Computed values

trigonal PtSe2(0001) on a cubic PbSe(100) substrate; r2SCAN+rVV10; shortest distance across: 3.50 Å; interface dipole: 0.42 eV
trigonal MgAgCl3 (P-31m), -1.2% biaxial strain in the (11-20) plane; r2SCAN; lowest optical phonon at the zone centre (negative if imaginary): 17.32 cm⁻¹; mean electronic relative permittivity: 3.255; long-wavelength refractive index (mean over directions): 1.804
Ag2Sc2ZrS6 (P-31m); HSE06 + SOC; undoped conductivity over relaxation time (a, 900 K): 0.00044 ×10¹⁸ per Ω m s; undoped conductivity over relaxation time (c, 900 K): 0.00048 ×10¹⁸ per Ω m s
tetragonal NaAg2AsO4 (I-42m); r2SCAN shifted to the HSE06 gap; refractive index at 589 nm (across c): 1.96; refractive index at 589 nm (along c): 1.97
monoclinic TcO3F (P21/c); HSE06; calculated least direct gap: 3.98 eV; calculated band gap with spin-orbit coupling: 3.87 eV
hexagonal LuCuO2 (P63/mmc); HSE06; calculated band gap: 3.91 eV
tetragonal NbNiIr2 (P4/mmm); r2SCAN; electrons per atom (filled shells, Nb 4d): 4.2; band centre from the Fermi level (filled shells, Nb 4d): -3.89 eV; electrons per atom (filled shells, Ni 3d): 8.7; band centre from the Fermi level (filled shells, Ni 3d): -2.30 eV; electrons per atom (filled shells, Ir 5d): 7.9; band centre from the Fermi level (filled shells, Ir 5d): -3.60 eV
orthorhombic Mg14ZnCoO16 (Pmmm); r2SCAN+U; formation energy: -2.85 eV/atom
cubic PbSn3Te4 (Pm-3m), electron carriers; r2SCAN + SOC (remark: The undoped crystal's own electrons and holes change the coefficient by 10 μV/K or more up to 10¹⁹ per cm³ at 300 K, up to 10²⁰ at 600 K and up to 10²⁰ at 900 K, and the second set's often at heavier doping and lower temperature too. Those values, of which some even have their sign reversed, hang on the overlap, and on giving electrons and holes the same relaxation time. r2SCAN can close a real gap. HSE06 gives these bands no gap); highest power factor over relaxation time (300 K): 17 ×10¹⁰ W/(m K² s); highest power factor over relaxation time (600 K): 66 ×10¹⁰ W/(m K² s); highest power factor over relaxation time (900 K): 130 ×10¹⁰ W/(m K² s)
hexagonal Mg3Se2S (P63/mmc); r2SCAN; formation energy: -1.50 eV/atom
tetragonal LiSbN2 (I41/amd); r2SCAN+rVV10; volume: 10.7 Å³/atom
rhombohedral Cd3Mg2Se5 (R3m), +3.6% shear strain between [1-100] and [11-20]; PBEsol; lowest optical phonon at the zone centre (negative if imaginary): 24.86 cm⁻¹
hexagonal BaNi6Ga4 (P-6m2); r2SCAN; permittivity at 633 nm (ε1): -4.9; permittivity at 633 nm (ε2): 18
rock-salt SrSe; HSE06; electronic permittivity: 4.67; refractive index: 2.16; birefringence: 0.000; reflectance below the gap: 0.135; electronic polarisability: 7.99 Å³ per formula unit [experiment: electronic permittivity 4.9 (rock-salt), refractive index 2.252 (at 540 nm)]
In0.8125Al0.1875As0.625Sb0.375/Al0.1875Ga0.8125Sb on InAs(001); HSE06 + SOC; electron barrier from the first layer into the second: 0.641 eV; hole barrier from the first layer into the second: -0.232 eV; calculated first layer's gap: 0.401 eV; calculated second layer's gap: 0.810 eV
beta-NaFeO2-type LiInSe2, N_Se center, site 4a at 0.08 0.63 0.38; r2SCAN+rVV10 with HSE06 band edges; unpaired electrons (charge +3): 0.00; unpaired electrons (charge 0): 1; unpaired electrons (charge -1): 0.00
monoclinic Y4GeTeS2 (P2/m); r2SCAN; reflectance (450 nm): 29 %; reflectance (550 nm): 31 %; reflectance (633 nm): 33 %; reflectance (650 nm): 33 %
trigonal NaCdInBr6 (P312); r2SCAN+rVV10; distance to the next valence band: 0.00 eV
cubic NpIn3 (Pm-3m); r2SCAN, with independent particles; film's extinction coefficient k at 365 nm: 2.72; film's refractive index n at 365 nm: 1.71
orthorhombic SrPt2Ge (Pnma); r2SCAN; mean Bader basin volume (Sr): 17.0 Å³; mean Bader basin volume (Pt): 23.6 Å³; mean Bader basin volume (Ge): 15.4 Å³
L10 MnPd; r2SCAN; percent change of axes for 1 percent of volume (a): 0.40; percent change of axes for 1 percent of volume (c): 0.20
hexagonal MgPd2Zn3 (P6/mmm); HSEsol; lowest optical phonon at the zone centre (negative if imaginary): 30.74 cm⁻¹
tetragonal LaAgAl2Si (I4mm); r2SCAN; interband ε2 (3 eV): 16; interband ε2 (5 eV): 7.0
monoclinic NaCuO2 (C2/m); r2SCAN; mean Bader basin volume (Na): 7.8 Å³; mean Bader basin volume (Cu): 10.1 Å³; mean Bader basin volume (O): 13.8 Å³